Simulation summary

Compound  Space group  Method  Result
In3PdRh2Y3  #189  PET-OMAD-S (machine-learned potential)  cell volume 186.3 Å³; number of formula units Z 1; volume per atom 20.71 Å³
LuO8Ta2Y  #5  r2SCAN+D3(BJ)  cell volume 286.5 Å³; number of atoms in the cell 24
Be2CLaPd2  #139  DFT (r2SCAN)  volume of the conventional unit cell (12 atoms) 178.6 Å³
BeO4Te  #82  DFT (r2SCAN)  conventional cell volume (12 atoms) 177.7 Å³